With DFT (r2SCAN), we obtain for Nd3CuGeS7 [P63] (remark: signs depend on the cell's orientation) a second-harmonic coefficient (d31) of 3.85 pm/V and a second-harmonic coefficient (d33) of -0.83 pm/V. Calculations on Ag2S3 [Fdd2] with DFT (r2SCAN) (remark: signs depend on the cell's orientation) yield a second-harmonic coefficient (d31) of 38.3 pm/V, a second-harmonic coefficient (d33) of 20.8 pm/V and a second-harmonic coefficient (d32) of -5.21 pm/V. With DFT (r2SCAN), we obtain for GaPSeS3 [P1] (remark: signs depend on the cell's orientation) a second-harmonic coefficient (d14) of -23.0 pm/V, a second-harmonic coefficient (d32) of 11.7 pm/V, a second-harmonic coefficient (d31) of -11.5 pm/V, a second-harmonic coefficient (d11) of -6.02 pm/V, a second-harmonic coefficient (d23) of -4.67 pm/V and a second-harmonic coefficient (d13) of -3.35 pm/V. With DFT (r2SCAN), we obtain for WTe2 [R3m] (remark: signs depend on the cell's orientation) a second-harmonic coefficient (d33) of -29.7 pm/V, a second-harmonic coefficient (d22) of -28.1 pm/V and a second-harmonic coefficient (d31) of -5.59 pm/V. Calculations on BeCN2 [I-42d] with DFT (r2SCAN) (remark: signs depend on the cell's orientation) yield a second-harmonic coefficient (d14) of 0.21 pm/V. Calculations on Cu2ZnSiTe2Se2 [C2] with DFT (r2SCAN) (remark: signs depend on the cell's orientation) yield a second-harmonic coefficient (d23) of -91.0 pm/V, a second-harmonic coefficient (d14) of -68.4 pm/V, a second-harmonic coefficient (d16) of 42.9 pm/V and a second-harmonic coefficient (d22) of -37.8 pm/V. Calculations on β-NaCaAlF6 with DFT (r2SCAN) (remark: signs depend on the cell's orientation) yield a second-harmonic coefficient (d11) of 0.26 pm/V. With DFT (r2SCAN), we obtain for GeB4O7 [Pmn21] (remark: signs depend on the cell's orientation) a second-harmonic coefficient (d32) of -1.65 pm/V, a second-harmonic coefficient (d31) of -1.27 pm/V and a second-harmonic coefficient (d33) of 1.05 pm/V. With DFT (r2SCAN), we obtain for ordered Cd0.5Zn0.5SiAs2 [I-4] (remark: signs depend on the cell's orientation) a second-harmonic coefficient (d14) of 115 pm/V and a second-harmonic coefficient (d31) of -2.84 pm/V.